Simulation summary

Calculations on tetragonal Li2BaAs2 (I4/mmm) with PET-MAD-S 1.6 (machine-learned potential) yield a unit cell volume (Z = 2) of 219.0 Å³.
Calculations on cubic TaMn2Al (Fm-3m) with SevenNet-l3i5 (machine-learned potential) yield a cell volume V of 215.2 Å³ and a number of formula units Z of 4.
With r2SCAN+rVV10, we obtain for orthorhombic LaV2Ru2Be (Cmcm) a unit cell volume (24 atoms) of 379.0 Å³.
With r2SCAN+rVV10, we obtain for orthorhombic BaNdAgTe2Se (Cmcm) a volume of the conventional unit cell (24 atoms) of 746.2 Å³.
Calculations on hexagonal Mn6GaGe (P-6m2) with r2SCAN meta-GGA yield a unit cell volume (Z = 1) of 113.9 Å³.
With WC, we obtain for monoclinic GaIn3As2BiSb (Cm) a cell volume V (16 atoms) of 498.7 Å³.
With DFT-LDA, we obtain for tetragonal LiPtH (P4/mmm) a conventional cell volume of 29.51 Å³ and a number of formula units Z of 1.
Calculations on orthorhombic ZnCd3SSe2Te (Amm2) with r2SCAN meta-GGA yield a volume of the unit cell of 445.2 Å³, a number of atoms in the cell of 16 and a volume per atom of 27.82 Å³.